DFT results

With r2SCAN+rVV10 with HSE06 band edges, we obtain for F-43m GaN(110) on F-43m SiC(110) (remark: this method missed its lab check) a barrier height for electrons going from SiC to GaN of -0.09 eV. In the lab, the interface of SiC with GaN shows a conduction band offset of 0.62 eV (in size, on 6H-SiC, type-II).